Calculated properties

| Crystal | Symmetry | Functional | Unit-cell volume (Z = 2) [Å³] |
|---|---|---|---|
| BC₂O | P222₁ | PW91 | 57.92 |